Calculated properties

tetragonal In3Rh4Mn (P4/mmm, #123) by r2SCAN => ωp 4.09 eV, r.m.s. Fermi speed 7.38 ×10⁵ m/s, ρ·λ 23.9 ×10⁻¹⁶ Ω m², minimum plasma frequency 4.00 eV, largest principal plasma frequency 4.14 eV, ρλ along the most favorable axis 23.4 ×10⁻¹⁶ Ω m²
tetragonal PtIrGe4 (I41/amd, #141) by r2SCAN => ωp 5.05 eV, r.m.s. Fermi speed 8.98 ×10⁵ m/s, ρ·λ 19.2 ×10⁻¹⁶ Ω m², minimum plasma frequency 4.84 eV, largest principal plasma frequency 5.43 eV, ρλ along the most favorable axis 17.0 ×10⁻¹⁶ Ω m²